Simulation summary

With r²SCAN, we obtain for YAgO (space group P4/nmm) an absolute value of the nuclear quadrupole coupling constant of oxygen of 0.727 MHz and a highest-frequency O NQR line of 0.218 MHz.
With r²SCAN, we obtain for Y2Cu2SnSi (space group P-6m2) a resistivity–mean free path product along the worst axis of 99.6 ×10⁻¹⁶ Ω m².
With r2SCAN+rVV10, we obtain for rhombohedral SmSI(0001) grown on Ruddlesden-Popper Ca₃Ti₂O₇(100) a W_sep of 0.27 J/m^2, a minimum interfacial distance of 3.34 Å and an interface dipole Δ of 0.03 eV.
With r2SCAN+rVV10, we obtain for P-43m Cu3VS4(110) on P-43m Cu3TaS4(110), fit 2 a W_sep of 1.69 J/m^2, a minimum interfacial distance of 2.27 Å and an interface dipole Δ of -0.0499 eV.
With r²SCAN, we obtain for tetragonal ZrNi₅Al₄ (space group P4/mmm, tetragonal) a site-projected magnetic moment of Zr of 0.19 μB.
With r²SCAN, we obtain for orthorhombic Pd₅Zn₂P (space group Pbam, orthorhombic) an unscreened Drude ħω_p of 3.42 eV, a lowest of the three principal unscreened plasma energies of 2.71 eV, a localized surface plasmon resonance quality factor −ε_1/ε_2 at 633 nm of 0.25, an absorptance averaged over the solar spectrum in the opaque limit of 40 %, a daylight transmittance of a 10 nm film of 24 % and a width of the hyperbolic region of 0.00 eV.
Calculations on monoclinic Ni₅O₈ (space group C2/m, monoclinic) with r2SCAN+U yield an electron effective mass m_n* (density of states) of 3.8 mₑ, an effective density of states at the conduction band edge at 300 K of 1.9e+20 cm^-3, a CB1–CB2 separation within the CBM spin channel of 0.29 eV, an effective hole mass of 4.6 mₑ, a density-of-states mass m_d* for holes of 6.2 mₑ and an effective density of states in the valence band at 300 K of 3.8e+20 cm^-3.
Calculations on tetragonal Y₂RuZn₄ (space group P4/nmm, tetragonal) with r²SCAN yield an electronic DOS at the Fermi energy of 0.13 per eV per atom.
With r2SCAN+U, we obtain for monoclinic TiV₂O₆ (space group Cm, monoclinic) a mean Bader atomic volume of titanium of 7.3 Å^3, a mean Bader atomic volume of vanadium of 7.0 Å^3 and a mean Bader atomic volume of oxygen of 12.8 Å^3.
With r²SCAN, we obtain for an indium–selenium defect pair (In_Si–Se_Si) in diamond cubic Si (space group Fd3̄m, cubic) (remark: at or just beyond a band edge in HSE06) a trap level E_t − E_v (0/-) of 0.90 eV.
With r²SCAN, we obtain for rhombohedral In₃Ga₂Al₂Sb₇ (space group R3m, rhombohedral) a V/N of 32 Å^3/atom.
Experiment gives MgSiO3 (enstatite, Pbca) a static permittivity of 8 (typical rounded value, at MHz to GHz). With r²SCAN, we obtain for high-temperature clinoenstatite (MgSiO₃) (space group C2/c, monoclinic) a static dielectric constant of 7.
With BEEF-vdW, we obtain for a neutral molybdenum vacancy (V_Mo) (site 2 of 4) in tetragonal Nb₂Mo₃ (space group P4/mmm, tetragonal) (40-atom cell, Mo-rich growth conditions) (remark: doubtful: it includes the strain energy of another functional's geometry) a defect formation enthalpy ΔH_f of 3.0 eV.
With r²SCAN, we obtain for tetragonal Tl₂PdF₅ (space group P4/mmm, tetragonal) (remark: has imaginary modes; without LO-TO splitting) a highest optical phonon frequency at Γ of 528 cm^-1.
With GGA-PBEsol, we obtain for the (010) surface of Hf3Ti2TaN6 (space group C2/m) (4.7 Å film) a density of states within about 0.2 eV of the Fermi energy of 0.615 states/eV per atom.
Calculations on orthorhombic PNF₂ (100) (space group Cmc2₁, orthorhombic) (outermost layer F, subsurface PN, from the bulk band edges) with r2SCAN+rVV10 yield a CBM depth below vacuum of 1.3 eV.
With r2SCAN+rVV10, we obtain for amorphous Ge24Se60S16 (remark: a learned potential made the glass) an electronic dielectric constant of 5.67 and a total static dielectric constant of 7.38.
With r²SCAN, we obtain for triclinic Mg₂Ti₃O₈ (space group P1̄, triclinic) (gap: G0W0, wavelength: 589, thickness: 500) a theoretical Kane energy at the minimum direct band gap of 0.10 eV.
Calculations on tetragonal BaDy₂PdO₅ (space group P4/mbm, tetragonal) with r²SCAN yield a stiffness coefficient c11 of 224 GPa, a stiffness coefficient c12 of 124 GPa, a stiffness coefficient c13 of 89.3 GPa, a stiffness coefficient c33 of 302 GPa, a stiffness coefficient c44 of 67.2 GPa and a stiffness coefficient c66 of 84.1 GPa.
Calculations on the (11-20) surface of NaBeP (space group P-6m2) (3.7 Å film) with mTASK yield an E_vac − E_VBM of 3.2 eV.
With r2SCAN+rVV10 with HSE06 band edges, we obtain for a fcc Au(100)/rock-salt NaI(100) stack (remark: this method failed a lab check: a barrier's change between two metals on one substrate) a Φ_Bn of 2.49 eV and a Φ_Bp of 1.98 eV.
Calculations on electron carriers in monoclinic BaSr₅O₆ (space group C2/m, monoclinic) with r2SCAN with spin–orbit coupling yield a S (300 K, doping 1e+18 cm⁻³) of -517 uV/K, a S (300 K, doping 1e+19 cm⁻³) of -321 uV/K, a S (300 K, doping 1e+20 cm⁻³) of -142 uV/K and a S (300 K, doping 1e+21 cm⁻³) of -37 uV/K.
With r2SCAN+rVV10, we obtain for C8H12Br2N5ORe (space group P-1) a theoretical minimum direct band gap with spin-orbit coupling of 2.25 eV.
Calculations on monoclinic KLiPO₃F·H₂O (space group P2₁/c, monoclinic) with r²SCAN yield a 3p-projected electron count per K site in the occupied bands of 6.0, an occupied K 3p band center relative to the valence band maximum of -11.03 eV, a 1s-projected electron count per H site in the occupied bands of 0.4, an occupied H 1s band center relative to the valence band maximum of -6.56 eV, a 3p-projected electron count per P site in the occupied bands of 1.1 and an occupied P 3p band center relative to the valence band maximum of -4.50 eV.
Calculations on monoclinic Ti₂Te (001) (space group C2/m, monoclinic) with r²SCAN yield a γ_surf of 0.4 J/m^2.
Calculations on triclinic Mn₈O₁₀Cl₃ (space group P1, triclinic) with r2SCAN+U yield an electron effective mass at 14° from the c axis of 3.1 mₑ and an effective electron mass at 16° to the [011] direction of 8.0 mₑ.
Calculations on trigonal CaTbInBr₆ (space group P3̄1c, trigonal) with HSE06 (remark: 4f levels left out) yield a theoretical direct band gap of 3.98 eV.
With rev-vdW-DF2, we obtain for trigonal VWCN (space group P3m1, trigonal) (+0.8% uniaxial strain parallel to [112̄0]) a density of states within about 0.2 eV of the Fermi energy of 0.222 states/eV per atom and a mean magnitude of the group velocity on the Fermi surface of 2.672 10⁵ m/s.
With rVV10, we obtain for a neutral tellurium vacancy (V_Te) (site 1 of 4) in monoclinic RbSc₅Te₈ (space group C2/m, monoclinic) (cell size N_atoms = 28) (remark: doubtful: the moment doesn't fit the electron count, so bands are partly filled on this k-mesh) a theoretical widest band gap in the vicinity of the Fermi level of 0.538 eV and a theoretical HOMO-LUMO gap of 0.000 eV.
With r2SCANh, of the electrons alone, at long wavelengths, we obtain for monoclinic ZnBe₄(CN₂)₅ (space group C2, monoclinic) a birefringence of 0.619 and a refraction index of 1.859.
With r2SCAN with HSE06's shift, we obtain for melt-quenched amorphous silicon yttrium oxide (Y/(Si+Y) = 0.07) (remark: a learned potential made the glass) a theoretical Tauc-plot optical bandgap of 6.723 eV and a refractive index at 633 nm of 1.486.
Calculations on tetragonal Sc₃Ga₄ (space group I4/mmm, tetragonal) with r²SCAN yield an absorptive part of the interband relative permittivity at 0.5 eV of 39, an absorptive part of the interband relative permittivity at 0.75 eV of 16, an absorptive part of the interband relative permittivity at 1 eV of 19, an absorptive part of the interband relative permittivity at 1.25 eV of 25, an absorptive part of the interband relative permittivity at 1.5 eV of 22 and an absorptive part of the interband relative permittivity at 2 eV of 15.